We ran PBEsol+DMFT at 600 K with no U on the anions on iron dioxide (FeO$_{2}$) (P4$_{2}$/mnm, tetragonal) (double counting: following, bands: pbesol, kelvin: 600, wavelength: 633) and found that its gap of the paramagnet in DMFT's optics is 0.5 eV, its reflectance at 633 nm by DMFT is 31 %, its absorption coefficient at 633 nm by DMFT is 26.8 per μm, its photon energy at which an insulator's absorption reaches 5 per μm by DMFT is 0.6 eV and its solar absorptance of a 200 nm film by DMFT is 95 %.